Calculated properties

HSE06 hybrid DFT gives a C–C defect pair (C_Al–C_Al) in sapphire (Al2O3) a total magnetic moment in charge state +4 of 2 Bohr magnetons, a total magnetic moment in charge state +3 of 1 Bohr magnetons, a total magnetic moment in charge state +2 of 0 Bohr magnetons and a total magnetic moment in charge state -2 of 0 Bohr magnetons.
r2SCAN meta-GGA gives TiMoRh3Co3 in P-4m2 a ΔE_f of -0.18 eV/atom.
r2SCAN meta-GGA predicts that the neodymium copper nickel oxide NdCu3Ni4O12 in #204 has a shear modulus G of 101 GPa and a Young's modulus of 263 GPa.
r2SCAN meta-GGA predicts that K2Rb2SSe in #31 ((010) in-plane biaxial strain of +1%, no out-of-plane cell relaxation) has a strain-induced change in total energy of 1.004 meV/atom and a mean in-plane stress (negative in compression) of 0.459 GPa.